DFT results

Cr9Ru4 [R-3m] | DFT (r2SCAN) | energy above the ground-state hull: 223 meV atom⁻¹ | cohesion energy: 4.13 eV/atom | density of states at the Fermi level: 0.76 per eV per atom | γ_bare: 23.4 mJ/(mol K²) | density ρ: 8.91 g/cm3